Computed values

Ca$_{3}$TaO$_{6}$ [C2/m], under biaxial strain of +1.5% in the (100) plane | AM05 | atomic volume 13.8 Å³ per atom
PbBi$_{2}$Te$_{2}$Se$_{2}$ [P2/m], +3% strain applied along the [100] axis | rev-vdW-DF2 (remark: doubtful: the gap is so narrow that the bands may be inverted) | electron effective mass m* 0.12 m₀
Sc$_{4}$Rh$_{3}$Ir [I4/mmm] | r2SCAN | bare Drude plasma energy 3.97 eV | minimum unscreened plasma energy over polarizations 3.91 eV | lowest plasmon excitation energy 11.14 eV | quasi-static Q$_{LSPR}$ (−ε$_{1}$/ε$_{2}$) at 633 nm 0.71 | α$_{s}$ (opaque sample) 39 % | luminous transmittance of a 10 nm thick film 46 %
LaCrMoN4 [Imm2] | r2SCAN | magnetization M 0.00 Bohr magnetons per atom
Ir$_{12}$Co$_{2}$Ni [I4/m], under biaxial strain of +1.6% in the (001) plane | r2SCAN (remark: doubtful) | atomic volume 13.9 Å³ per atom
Sr$_{2}$MnHfS$_{5}$ [Cmc2$_{1}$], at a temperature of 600 K | r2SCAN | κ$_{lat}$ 0.82 W/m·K | κ$_{L}$ (isotopically pure) 0.82 W/m·K | lattice thermal conductivity κ$_{L}$ for 100 nm grains 0.73 W/m·K | thermal diffusivity α (lattice only) 0.47 mm²/s | isochoric heat capacity per unit volume 1.75 MJ/(m³ K) | heat-capacity-weighted phonon–phonon linewidth in per cent of frequency 7.0
ilmenite-type CaSnO$_{3}$, under biaxial strain of +1% in the (0001) plane | r2SCAN | energy difference ΔE with respect to the unstrained lattice 2.568 meV atom⁻¹ | avg. in-plane stress (+ = tension) 3.053 GPa
Ce$_{2}$PoO$_{2}$ [I4/mmm] | r2SCAN | atomic volume 22.3 Å³ per atom
RbSc(SeO$_{3}$)$_{2}$ [P6$_{3}$mc] | r2SCAN | energy offset between the first and second valence bands 0.05 eV
Ba$_{2}$Cu$_{7}$Al$_{12}$ [P$\bar{6}$] | r2SCAN | Drude plasma energy ħΩ_p 3.77 eV | RMS Fermi velocity 5.45 ×10⁵ m/s | ρ$_{0λ}$ product 19.8 ×10⁻¹⁶ Ω m² | lowest Drude plasma frequency 2.94 eV | ħω_p (max) 5.04 eV | product of bulk resistivity and mean free path (ρ$_{0λ}$) along the optimal axis 11.6 ×10⁻¹⁶ Ω m²
Ba$_{2}$Ca$_{2}$P$_{2}$O [I4/mmm], conduction electrons | HSE06 + spin-orbit coupling | thermopower S with 1e+18 carriers/cm³ at 600 K -455 μV/K | thermopower S with 1e+19 carriers/cm³ at 600 K -262 μV/K | thermopower S with 1e+20 carriers/cm³ at 600 K -104 μV/K
Na3Ca2TaSe6 [C2/m] | r2SCAN+rVV10 | electron effective mass m$_{n}$* (density of states) 1.7 m₀ | effective conduction band density of states (300 K) 5.8e+19 per cm³ | energy offset of the second conduction band from the first 0.18 eV | m$_{h}$* 0.78 m₀ | density-of-states mass m$_{d}$* for holes 1.3 m₀ | effective DOS N$_{v}$ (T = 300 K) 3.6e+19 per cm³
TlBiMnBr$_{6}$ [P$\bar{3}$1c] | r2SCAN+U+rVV10 | ΔE$_{hull}$ 32 meV atom⁻¹ | density 5.07 g/cm^3 | formation energy per atom including spin-orbit coupling -0.917 eV per atom
Cs$_{2}$Li$_{2}$PuS$_{4}$ [C2/m] | HSE06 | computed direct gap E$_{g}$^dir 2.09 eV
Mg$_{8}$Ir$_{2}$Bi [Cm], 193Ir Mössbauer parameters | r2SCAN | Ir IS vs. Ir metal 0.70 mm/s
TiNb$_{2}$Cu [P4mm], neutral H$_{i}$, pure-element reservoirs, 32-atom supercell | HSE06 (remark: doubtful: it includes the strain energy of another functional's geometry) | E$_{form}$ -0.55 eV
CsTmO$_{2}$ [R$\bar{3}$m] | r2SCAN | E$_{f}$ -2.95 eV per atom
CaAg$_{8}$Al$_{4}$ [I4/mmm] | r2SCAN | CIELAB lightness L* 85 | colour parameter a* 2 | yellowness (b*) 1 | CIELAB chroma 3
HfZrO4 [Pc], Na migration by the interstitial mechanism, ordered ferroelectric, charge +1 | r2SCAN | migration barrier E$_{m}$ in the [1 0 0] direction 2.11 eV | upper bound on the migration barrier in the (0 1 0) plane 2.39 eV | upper limit of the migration energy for three-dimensional diffusion 2.77 eV
CaSb$_{2}$F$_{12}$ [C2] | r2SCAN+rVV10 and r2SCAN (remark: signs depend on the cell's orientation) | piezoelectric modulus d$_{14}$ 11.8 pC/N | piezoelectric modulus d$_{16}$ 15.0 pC/N | piezoelectric modulus d$_{21}$ 7.5 pC/N | piezoelectric modulus d$_{22}$ -6.9 pC/N | piezoelectric modulus d$_{23}$ -0.8 pC/N | piezoelectric modulus d$_{25}$ -9.3 pC/N
HfCoGa [P-62m] | r2SCAN+DMFT at 600 K with a fixed double counting, paramagnetic, with an assumed rate for phonons (remark: with mostly assumed scattering) | ρ(T = 600 K) calculated within DMFT 83 μΩ·cm | paramagnetic DMFT Seebeck coefficient at 600 K -12 μV/K
Y$_{3}$AlC$_{3}$ [Pmma] | r2SCAN + spin-orbit coupling (remark: The undoped crystal's own electrons and holes change the coefficient by 10 μV/K or more up to 10²¹ per cm³ at 300 K, up to 10²¹ at 600 K and up to 10²¹ at 900 K, and the second set's often at heavier doping and lower temperature too. Those values, of which some even have their sign reversed, hang on the overlap, and on giving electrons and holes the same relaxation time. r2SCAN can close a real gap. HSE06 gives these bands no gap) | carrier concentration n = p in the undoped material at 300 K 3.2e+21 per cm³ | carrier concentration n = p in the undoped material at 600 K 3.2e+21 per cm³ | carrier concentration n = p in the undoped material at 900 K 3.3e+21 per cm³
tetragonal molybdenum dioxide (100)/orthorhombic calcium zirconate (001) stack | r2SCAN+rVV10 with HSE06 band edges (remark: this method failed a lab check: a barrier's change between two metals on one substrate) | n-type barrier height 2.59 eV | p-type barrier height 3.04 eV
Sc$_{2}$IrSi [P2$_{1}$/m] | r2SCAN | Sc 3d PDOS per atom integrated over occupied states 1.9 | scandium 3d band centre (filled states only, Fermi level at zero) -2.11 eV | Ir 5d PDOS per atom integrated over occupied states 8.1 | iridium 5d band centre (filled states only, Fermi level at zero) -2.91 eV | Si 3p PDOS per atom integrated over occupied states 3.2 | silicon 3p band centre (filled states only, Fermi level at zero) -3.05 eV